Ti4AuInC2 in P-6m2 by r2SCAN meta-GGA => volume 14.4 Å³/atom
ZnGa₂TeSe₃ in P1, No. 1 by HSE06 hybrid DFT => electronic permittivity 7.05, refractive index 2.66, birefringence 0.051, reflectance below the gap 0.205, electronic polarisability 28.3 Å³ per formula unit
full-Heusler MnPd₂Ge by optPBE-vdW => volume 15.2 Å³/atom
HfTiAsP in P6̄m2, No. 187 by r2SCAN meta-GGA => formation energy -1.30 eV/atom
Sr₆YAl(BO₃)₆ in R3̄, No. 148 by r2SCAN meta-GGA => highest polar longitudinal frequency 1355 cm-1
BaPdAs in P6̄m2, No. 187 by r2SCAN meta-GGA => phonon energy below which half of the resistivity at 77 K lies 9.2 meV
Na₃Al(HPO₄)(PO₄)(OH) in C2/m, No. 12 by r2SCAN shifted to the HSE06 gap => refractive index at long wavelengths 1.52, electronic permittivity 2.32, refractive index at 589 nm 1.53, birefringence at long wavelengths 0.021, birefringence at 589 nm 0.022, Abbe number 85
stannite Cu₂CdSnTe₄, point defect In_Cd, growth conditions giving the lowest defect formation energy by r2SCAN+rVV10 with HSE06 band edges => formation energy with Fermi level at valence band top (charge +1) -0.04 eV, formation energy with Fermi level at valence band top (charge 0) 0.65 eV